First-principles data

r2SCAN+U gives orthorhombic perovskite scandium chromite a mass density of 4.83 g/cm³ and an energy relative to competing phases of 23 meV atom⁻¹.

r2SCAN gives Mg2ZnF6 (P4_2/mnm, #136) a mass density of 3.80 g/cm³, an energy relative to competing phases of 1 meV atom⁻¹ and a cohesion energy of 4.55 eV atom⁻¹.

r2SCAN gives Ba3GaS4Cl (I4/mcm) a mass density of 4.38 g/cm³, an energy relative to competing phases of 10 meV atom⁻¹ and a cohesion energy of 4.61 eV atom⁻¹.

r2SCAN gives CaOsSi (P4/nmm, #129) a mass density of 7.07 g/cm³, an energy relative to competing phases of -31 meV atom⁻¹, a cohesion energy of 5.50 eV atom⁻¹ and a D(EF) of 0.38 per eV per atom.

r2SCAN+rVV10 predicts that NbNS (P3m1, #156) has a mass density of 4.66 g/cm³ and a cohesion energy of 5.91 eV atom⁻¹.

In the lab, LiAlO2 (I41/amd) shows a density of 3.51 g/cm³ (δ). r2SCAN predicts that delta-lithium metaaluminate has a mass density of 3.51 g/cm³ and an energy relative to competing phases of 32 meV atom⁻¹.

r2SCAN+U predicts that MnCrTi2O6 (P1, #1) has a mass density of 4.59 g/cm³ and an energy relative to competing phases of 44 meV atom⁻¹.

r2SCAN gives Hf3Ni3Sb2As2 (I213) a mass density of 10.69 g/cm³ and a cohesion energy of 5.09 eV atom⁻¹.

r2SCAN gives FeSbAs (Pmn2_1, #31) a mass density of 7.61 g/cm³, an energy relative to competing phases of 62 meV atom⁻¹, a cohesion energy of 3.37 eV atom⁻¹ and a D(EF) of 0.29 per eV per atom.

r2SCAN gives RbY2F7 (Cmmm, #65) a mass density of 3.82 g/cm³, an energy relative to competing phases of 25 meV atom⁻¹ and a cohesion energy of 5.70 eV atom⁻¹.

r2SCAN predicts that V2Ni7Ge (C2/m, #12) has a mass density of 8.75 g/cm³, an energy relative to competing phases of 20 meV atom⁻¹, a cohesion energy of 4.81 eV atom⁻¹ and a D(EF) of 0.52 per eV per atom.

PBE gives TlCuTe (P4/nmm, #129) a mass density of 7.94 g/cm³, an energy relative to competing phases of 53 meV atom⁻¹ and a cohesion energy of 2.78 eV atom⁻¹.

r2SCAN+rVV10 predicts that Cs5FeO4 (Cmc2_1, #36) has a mass density of 4.88 g/cm³ and a cohesion energy of 3.49 eV atom⁻¹.

r2SCAN+U predicts that K2NiF4-type SrLaCoO4 (I4mm, #107) has a mass density of 6.53 g/cm³.

r2SCAN+rVV10 gives RbMn2AsS (Cmcm) a mass density of 4.27 g/cm³, an energy relative to competing phases of -36 meV atom⁻¹ and a cohesion energy of 3.73 eV atom⁻¹.

r2SCAN gives Mn2BeAl (P4/mmm) a mass density of 5.08 g/cm³, an energy relative to competing phases of 74 meV atom⁻¹, a cohesion energy of 3.64 eV atom⁻¹ and a D(EF) of 0.54 per eV per atom.

PBE gives YAu2 (P6/mmm, #191) a mass density of 12.13 g/cm³, an energy relative to competing phases of 104 meV atom⁻¹, a cohesion energy of 4.20 eV atom⁻¹ and a D(EF) of 0.69 per eV per atom.

r2SCAN predicts that Ba3In2S5Cl2 (Amm2, #38) has a mass density of 4.17 g/cm³, an energy relative to competing phases of 34 meV atom⁻¹ and a cohesion energy of 4.25 eV atom⁻¹.

r2SCAN predicts that RbBa2F5 (C2/c, #15) has a mass density of 4.14 g/cm³, an energy relative to competing phases of 73 meV atom⁻¹ and a cohesion energy of 4.93 eV atom⁻¹.

As measured, HCl (Cmc21) has a density of 1.56 g/cm³ (solid, corrected to 0 K). r2SCAN+D4 gives hydrogen chloride (HCl) (Cmc2_1, #36) a mass density of 1.61 g/cm³ and an energy relative to competing phases of -202 meV atom⁻¹.

r2SCAN gives iridium(III) fluoride (IrF3) (R-3c, #167) a mass density of 8.56 g/cm³, an energy relative to competing phases of -52 meV atom⁻¹ and a cohesion energy of 3.97 eV atom⁻¹.

r2SCAN+rVV10 predicts that KAu2Bi (Cmcm, #63) has a mass density of 9.00 g/cm³, a cohesion energy of 2.95 eV atom⁻¹ and a D(EF) of 0.07 per eV per atom.

r2SCAN predicts that Ca3Y5P4 (R3m, #160) has a mass density of 3.22 g/cm³ and a cohesion energy of 4.55 eV atom⁻¹.

r2SCAN gives CuRh2Se4 (Fd-3m) a mass density of 7.11 g/cm³, an energy relative to competing phases of -40 meV atom⁻¹, a cohesion energy of 4.04 eV atom⁻¹ and a D(EF) of 0.75 per eV per atom.